At the r2SCAN level, Li₆ReO₆ (P1̄, #2) shows a mean Bader charge (Li) of 0.89 e, a mean Bader charge (Re) of 2.82 e and a mean Bader charge (O) of -1.36 e.

According to SevenNet-0 (machine-learned potential), Nb₃Mo (Immm, #71) has a lowest optical phonon at the zone centre (negative if imaginary) of 88.66 cm⁻¹.

At the r2SCAN level, Hf3MnRu2 (P4/mmm) shows an electrons per atom (filled shells, Hf 5d) of 3.0, a band centre from the Fermi level (filled shells, Hf 5d) of -2.68 eV, an electrons per atom (filled shells, Mn 3d) of 5.8, a band centre from the Fermi level (filled shells, Mn 3d) of -2.14 eV, an electrons per atom (filled shells, Ru 4d) of 7.4 and a band centre from the Fermi level (filled shells, Ru 4d) of -2.82 eV.

At the r2SCAN+rVV10 level, RbTlClF (P3m1, #156) shows an energy above hull of 68 meV/atom, a cohesive energy of 3.36 eV/atom, a density of 5.42 g/cm³ and a formation energy with spin-orbit coupling of -1.973 eV/atom.

At the PBEsol level, the (0001) face of La₂Pd₆P (R3̄m, #166) (t_film = 11.3 Å) shows a surface energy of 1.11 J/m2.

At the r2SCAN+rVV10 level, CsTlTiCl₆ (P312, #149) shows a field gradient Vzz (Ti) of -0.18 ×10²¹ V/m², a field gradient's asymmetry (Ti) of 0.00, a quadrupole coupling size (Ti) of 1.08 MHz, a highest NQR line (Ti) of 0.231 MHz, a field gradient Vzz (Cl) of 8.22 ×10²¹ V/m² and a field gradient's asymmetry (Cl) of 0.37.

At the mBJ level, LiScAuGa (F4̄3m, #216) shows a calculated band gap of 0.53 eV.

According to PBEsol, Cu10SnGe (C2/m) has an energy of formation of 0.00 eV/atom.

At the HSE06 level, the (1 0 0) face of AlTiNbO₆ (P4₂nm, #102) (top layer 3 O, then AlTiNb, from the bulk band edges) shows a surface ionization energy of 8.64 eV.

According to r2SCAN, Ba₂LaInO₅ (Cmc2₁, #36) (remark: signs depend on the cell's orientation) has a second-harmonic coefficient (d31) of -1.92 pm/V, a second-harmonic coefficient (d32) of 1.00 pm/V and a second-harmonic coefficient (d33) of -0.27 pm/V.

According to r2SCAN, AcAuSbH (P3m1, #156) has a mean Bader basin volume (Ac) of 25.6 Å³, a mean Bader basin volume (Au) of 25.4 Å³, a mean Bader basin volume (Sb) of 31.8 Å³ and a mean Bader basin volume (H) of 7.2 Å³.

According to HSE06, AuGaTe3 (P-1) has a calculated band gap of 0.15 eV.